r²SCAN run on YIrAl4Si2 (P4/mmm), substitutional silver on the iridium site (Ag_Ir), 1 out of 4 finished: average DOS within approximately ±0.4 eV of the Fermi level = 0.293 states/eV per atom
TM run on Au7Ag2In2 (C2/m) finished: average DOS within approximately ±0.4 eV of the Fermi level = 0.307 states/eV per atom
PBEsol run on MgCo2AsP (Fmm2), atomic ordering with Fmm2 symmetry finished: average DOS within approximately ±0.4 eV of the Fermi level = 0.573 states/eV per atom, electron spin polarization in an energy window around E_F = 2.06 %, maximum local spin moment = 0.398 μ_B
r²SCAN run on Co2NiAl (Fm-3m) finished: average DOS within approximately ±0.4 eV of the Fermi level = 0.649 states/eV per atom, electron spin polarization in an energy window around E_F = -42.12 %, maximum local spin moment = 1.325 μ_B
vdW-DF2 run on ordered Lu2Pt2Al0.5Ga0.5 (C2/m) finished: average DOS within approximately ±0.4 eV of the Fermi level = 0.636 states/eV per atom
r²SCAN-L run on Fe2Pt2Ni3 (I4/mmm), substitutional lead on the platinum site (Pb_Pt), 1 out of 10 finished: average DOS within approximately ±0.4 eV of the Fermi level = 1.063 states/eV per atom, electron spin polarization in an energy window around E_F = -58.42 %, net μ_spin per cell = 40.12 μ_B, maximum local spin moment = 2.885 μ_B
HSE06 run on Cr3Si-type Mo3Si, substitutional platinum on the silicon site (Pt_Si), 1 out of 8 finished: average DOS within approximately ±0.4 eV of the Fermi level = 0.403 states/eV per atom
r²SCAN run on Zr2NbVC2N2 (Pmm2), 1/1 superlattice finished: average DOS within approximately ±0.4 eV of the Fermi level = 0.389 states/eV per atom